Task: estimate the r2SCAN meta-GGA result for Os in dilute solid solution in Hf6Al2N (Fm-3m, No. 225).
Answer: heat of solution of Os -0.57 eV, heat of solution of Os at saturation 0.96 eV and change of volume by one atom of Os -3.6 Å³